Computed values

Within MACE-MPA-0 (machine-learned potential), IrPdIn [C2/m] is found to have a lowest optical-branch frequency at the BZ center (negative for an imaginary mode) of 55.75 1/cm. Within r²SCAN + SOC, Cr3Pt [Pm-3n] is found to have a magnetic anisotropy energy density of 9.15 MJ/m³ and a magnetic anisotropy energy (MAE) of 1.1 meV per magnetic atom. In4Ni2Sc5 [Pbam, orthorhombic] was studied in r2SCAN meta-GGA, where its volume per atom equals 19.8 Å³/atom. Within r2SCAN meta-GGA, Mg2RhTe [Cmcm] is found to have a Rh 4d projected DOS at the Fermi level (states/eV per Rh atom) of 0.38, a Te 5s projected DOS at the Fermi level (states/eV per Te atom) of 0.005 and a Te 5p projected DOS at the Fermi level (states/eV per Te atom) of 0.19.